Calculated properties

Q: What does r²SCAN0 give for beta-BeO?
A: The net moment is 0.0 μB/atom.

Q: What does r²SCAN give for CaLa₃N (space group Pm3̄m)?
A: The net moment is 0.0 μB/atom.

Q: What does r²SCAN+rVV10 give for K₄BeBi₂ (space group R3̄m)?
A: The net moment is 0.0 μB/atom.

Task: estimate the r²SCAN result for RbVTeO₆ (space group P2₁).
Answer: net moment 0.0 μB/atom